Computed values

- CsCuZn2Cl6 (C2/c): r2SCAN+rVV10 unit cell volume 1164 Å³, number of atoms in the cell 40, volume per atom 29.11 Å³
- LiCaAs (Pnma, No. 62): r²SCAN cell volume (Z = 4) 245.7 Å³, volume per atom 20.47 Å³